First-principles data

In2Ga5N4As3 [Cm]; PET-OMAD-S (machine-learned potential); unit cell volume (Z = 2): 465.0 Å³; volume per atom: 16.61 Å³
KNO2 [Cm]; MACE-MPA-0 (machine-learned potential); cell volume: 157.2 Å³; number of atoms in the cell: 8
YMnB [P4/nmm]; r²SCAN+rVV10; unit cell volume: 99.42 Å³; number of atoms in the cell: 6
Fe2MoNi2 [C2/m, #12]; PBE; unit-cell volume (Z = 2): 121.7 Å³
orthorhombic perovskite CrO3Yb; r²SCAN+U; unit cell volume: 214.2 Å³; number of formula units Z: 4
SZn [P6_3/mmc, #194]; LDA; conventional cell volume: 61.95 Å³; number of formula units Z: 2; volume per atom: 15.49 Å³
ZnHf4S8 [F-43m]; r²SCAN; unit cell volume (52 atoms): 1112 Å³
PbBi6Se10 [R-3m]; PBE+D3(BJ); conventional cell volume (hexagonal axes, Z = 3): 1440 Å³
MgZn3O4 [Pm]; SevenNet-0+D3(BJ) (machine-learned potential); volume of the unit cell (8 atoms): 96.75 Å³; volume per atom: 12.09 Å³
AuW [Pm-3m, #221]; EAM (force field); cell volume V: 33.92 Å³; number of formula units Z: 1; volume per atom: 16.96 Å³
zinc-blende AlP [F-43m, #216]; rSCAN; cell volume V: 163.9 Å³; number of formula units Z: 4
Al2NTi6 [I4/mmm, #139]; r²SCAN; unit cell volume: 271.6 Å³; number of atoms in the cell: 18; volume per atom: 15.09 Å³